| Formula | Symmetry | Theory | Result |
|---|---|---|---|
| monoclinic AlNbO4 | C2/m | DFT (PBEsol) | conventional cell volume (24 atoms) 281.9 Å³; volume per atom 11.75 Å³ |
| B2 RhZn | - | r2SCAN+SOC | conventional cell volume 26.61 Å³; number of atoms in the cell 2; volume per atom 13.30 Å³ |
| W5Si3N | P63/mcm | r2SCAN meta-GGA | conventional cell volume (18 atoms) 238.0 Å³ |
| TaVCo2As2 | Pmn21 | r2SCAN meta-GGA | conventional cell volume (Z = 2) 159.6 Å³ |
| tungsten sulfide selenide | P-6m2 | GFN1-xTB (tight binding) | conventional cell volume (12 atoms) 214.9 Å³; volume per atom 17.91 Å³ |
| PdNiSn | P2₁/m | DFT (PBEsol) | conventional cell volume (6 atoms) 91.62 Å³ |
| Fe₄PdPt₄ | I4/mmm | EAM (force field) | conventional cell volume (18 atoms) 234.1 Å³ |
| CrTi₂O₅ | P-1 | r2SCAN+U | conventional cell volume (Z = 2) 168.8 Å³; volume per atom 10.55 Å³ |
| ZrCo₂GaAl₄ | I4/mmm | r2SCAN meta-GGA | conventional cell volume (Z = 2) 229.0 Å³ |
| NaAuSn | Imm2 | r2SCAN meta-GGA | conventional cell volume 284.2 Å³; number of atoms in the cell 12 |
| Sr₂Mn₂NiAs₂O₂ | I4/mmm | r2SCAN meta-GGA | conventional cell volume (Z = 2) 310.3 Å³ |
| CaCdHf₂O₆ | R3 | r2SCAN meta-GGA | conventional cell volume (hexagonal axes) 399.9 Å³; number of atoms in the cell 30 |
| LaCu₃Pd₄O₁₂ | Im-3 | r2SCAN+U | conventional cell volume (Z = 2) 428.4 Å³ |
| NaCu₄S₄ | P-3m1 | r2SCAN meta-GGA | conventional cell volume 150.5 Å³; number of atoms in the cell 9 |
| InGa3PSb3 | P3m1 | r2SCAN meta-GGA | conventional cell volume 225.2 Å³; number of formula units Z 1; volume per atom 28.15 Å³ |
| Ta₇Cu₆ | R-3m | PET-MAD-S 1.6 (machine-learned potential) | conventional cell volume (hexagonal axes) 581.0 Å³; number of atoms in the cell 39 |
| RbKPtF₆ | P312 | DFT (PBEsol) | conventional cell volume 182.8 Å³; number of atoms in the cell 9 |
| molybdenum | - | r2SCAN meta-GGA | conventional cell volume 31.27 Å³; number of atoms in the cell 2 |
| Zr₂O₂TeS | P2₁ | DFT-LDA | conventional cell volume (Z = 2) 196.6 Å³ |
| TiGeO4 | Cmmm | rSCAN | conventional cell volume (12 atoms) 119.2 Å³ |
| ThPdPt2 | Cmcm | r2SCAN meta-GGA | conventional cell volume 598.4 Å³; number of atoms in the cell 32 |
| manganese ditelluride | Fd-3m | DFT (PBE) | conventional cell volume 1303 Å³; number of atoms in the cell 48 |
| Cs₆H₄IBr | C2/m | DFT (PBEsol) | conventional cell volume 891.5 Å³; number of atoms in the cell 24 |
| barium orthotellurate | P2₁/c | r2SCAN meta-GGA | conventional cell volume 341.8 Å³; number of atoms in the cell 20 |